DFT results

crystal, symmetry, method, cell volume [Å³], number of atoms in the cell, volume per atom [Å³]
Sc2RbBr7, #65, DFT (PBEsol), 614.6, 20, 30.73